First-principles data

Within r2SCAN, FePt5 [Cmmm] is found to have a bulk modulus of 253 GPa. CoIn6Sn2 [P-62m] was studied in r2SCAN, where its density of states at the Fermi energy equals 0.39 per eV per atom. The (101) surface plane of Co$_2$TlSe$_2$ [I4/mmm, #139] (10.9 Å film) was studied in BEEF-vdW (remark: doubtful: it includes the strain energy of another functional's geometry), where its surface formation energy equals 0.61 J/m^2. Hf3Co2RhGa3 [P-62m] was studied in r2SCAN, where its plasma frequency equals 2.82 eV, its r.m.s. Fermi speed equals 2.76 ×10⁵ m/s, its resistivity–mean free path product (ρλ) equals 18.2 ×10⁻¹⁶ Ω m², its lowest Drude plasma frequency equals 2.40 eV, its maximum Drude plasma frequency equals 3.51 eV and its electrical resistivity times electron mean free path (ρ·λ) for transport along the best axis equals 12.0 ×10⁻¹⁶ Ω m².